Computed values

Calculations on Ca₂Sb (P4/nmm) (on the lattice of Y2Sb) with PBEsol (remark: doubtful) yield a resistivity from phonons at 300 K (in the basal plane) of 164.0 μΩ cm, a resistivity from phonons at 300 K (along c) of 301.5 μΩ cm, an electron-phonon coupling constant λ of 0.780 and an electrons' mean free path at 300 K of 1.601 nm.

With PBEsol, we obtain for Ti2ZnSn (P4/mmm) (on the lattice of Ti2ZnAl) a resistivity from phonons at 300 K (in the basal plane) of 20.04 μΩ cm, a resistivity from phonons at 300 K (along c) of 46.66 μΩ cm, an electron-phonon coupling constant λ of 0.398 and an electrons' mean free path at 300 K of 4.499 nm.

Calculations on BaCdIn₃ (I4mm) with r2SCAN yield a resistivity from phonons at 300 K (in the basal plane) of 19.87 μΩ cm, a resistivity from phonons at 300 K (along c) of 45.56 μΩ cm, an electron-phonon coupling constant λ of 0.475 and an electrons' mean free path at 300 K of 7.999 nm.

Calculations on CaYPt2 (P4/mmm) with r2SCAN yield a resistivity from phonons at 300 K (in the basal plane) of 6.749 μΩ cm, a resistivity from phonons at 300 K (along c) of 6.993 μΩ cm, an electron-phonon coupling constant λ of 0.208 and an electrons' mean free path at 300 K of 17.89 nm.

Calculations on Mo₂RhNi (I4/mmm) with r2SCAN yield a resistivity from phonons at 300 K (in the basal plane) of 18.76 μΩ cm, a resistivity from phonons at 300 K (along c) of 33.33 μΩ cm, an electron-phonon coupling constant λ of 0.797 and an electrons' mean free path at 300 K of 5.149 nm.

With r2SCAN, we obtain for LaAgSb (P6₃/mmc) a resistivity from phonons at 300 K (in the basal plane) of 150.9 μΩ cm, a resistivity from phonons at 300 K (along c) of 104.8 μΩ cm, an electron-phonon coupling constant λ of 0.964 and an electrons' mean free path at 300 K of 1.526 nm.

Calculations on Mg₃Ir₂RhSn₃ (P6̄2m) (on the lattice of Mg3Ir2RhGa3) with r2SCAN yield a resistivity from phonons at 300 K (in the basal plane) of 10.30 μΩ cm, a resistivity from phonons at 300 K (along c) of 24.58 μΩ cm, an electron-phonon coupling constant λ of 0.271 and an electrons' mean free path at 300 K of 15.34 nm.

With PBEsol, we obtain for In₂NAs (R3m) (remark: doubtful) a resistivity from phonons at 300 K (in the basal plane) of 56.35 μΩ cm, a resistivity from phonons at 300 K (along c) of 113.5 μΩ cm, an electron-phonon coupling constant λ of 0.297 and an electrons' mean free path at 300 K of 8.449 nm.